Calculations on ZnPt<sub>12</sub>Sb<sub>3</sub> (P4/mmm) with r2SCAN meta-GGA yield an energy above the convex hull of 81 meV per atom, a cohesive energy E<sub>c</sub> of 5.05 eV/atom, an electronic density of states at the Fermi level N(E<sub>F</sub>) of 0.41 per eV per atom, a bare Sommerfeld coefficient of 15.5 mJ/(mol K²), a calculated density of 17.76 g/cm3 and a formation energy per atom including spin-orbit coupling of -0.182 eV/atom. With r2SCAN meta-GGA, we obtain for Ca<sub>10</sub>P<sub>6</sub>O<sub>24</sub>S (P-3) a vibrational contribution to the entropy at 50 K of 45 J/(mol K), a vibrational contribution to the entropy at 100 K of 193 J/(mol K), a vibrational contribution to the entropy at 200 K of 504 J/(mol K), a vibrational contribution to the entropy at 298 K of 758 J/(mol K), a vibrational contribution to the entropy at 600 K of 1332 J/(mol K) and a vibrational contribution to the entropy at 1000 K of 1812 J/(mol K). With r²SCAN+rVV10, we obtain for HgCs<sub>2</sub>I (Cmcm) an energy above the convex hull of 58 meV per atom, a cohesive energy E<sub>c</sub> of 1.90 eV/atom, an electronic density of states at the Fermi level N(E<sub>F</sub>) of 0.45 per eV per atom, a bare Sommerfeld coefficient of 4.20 mJ/(mol K²), a calculated density of 4.68 g/cm3 and a formation energy per atom including spin-orbit coupling of -0.967 eV/atom. With r2SCAN meta-GGA, we obtain for Os<sub>3</sub>MgK<sub>2</sub>O<sub>12</sub> (R-3m) an energy above the convex hull of 47 meV per atom, a cohesive energy E<sub>c</sub> of 4.90 eV/atom, an electronic density of states at the Fermi level N(E<sub>F</sub>) of 0.12 per eV per atom, a bare Sommerfeld coefficient of 5.0 mJ/(mol K²), a calculated density of 5.41 g/cm3 and a formation energy per atom including spin-orbit coupling of -1.473 eV/atom. Calculations on GaNiCe (P-62m) with r2SCAN meta-GGA yield an energy above the convex hull of 0.0 meV per atom, a cohesive energy E<sub>c</sub> of 4.42 eV/atom, an electronic density of states at the Fermi level N(E<sub>F</sub>) of 0.64 per eV per atom, a bare Sommerfeld coefficient of 4.53 mJ/(mol K²) and a calculated density of 8.29 g/cm3. With PBEsol+DMFT, we obtain for PtPdTa<sub>6</sub> (Pm-3) (+1.6% [111] uniaxial strain, lateral dimensions fixed) a Sommerfeld coefficient γ of 16.808 mJ/(mol K²). With r2SCAN meta-GGA, we obtain for Na5Pu3O12 (P-62m) an energy above the convex hull of 26 meV per atom, a cohesive energy E<sub>c</sub> of 4.87 eV/atom, an electronic density of states at the Fermi level N(E<sub>F</sub>) of 0.22 per eV per atom, a bare Sommerfeld coefficient of 10.2 mJ/(mol K²), a calculated density of 6.33 g/cm3 and a formation energy per atom including spin-orbit coupling of -2.488 eV/atom. With r²SCAN+rVV10, we obtain for a-(Al<sub>2</sub>O<sub>3</sub>)<sub>0.471</sub>(HfO<sub>2</sub>)<sub>0.529</sub> (remark: a learned potential made the glass) a vibrational entropy at 300 K of 1.90 k_B per atom and an E<sub>ZPE</sub> of 81.9 meV per atom.